Simulation summary

- TiMn2Ir3 in Cmmm: r2SCAN electrons per atom (filled shells, Ti 3d) 2.8, band centre from the Fermi level (filled shells, Ti 3d) -3.07 eV, electrons per atom (filled shells, Mn 3d) 5.5, band centre from the Fermi level (filled shells, Mn 3d) -2.83 eV, electrons per atom (filled shells, Ir 5d) 8.1, band centre from the Fermi level (filled shells, Ir 5d) -3.20 eV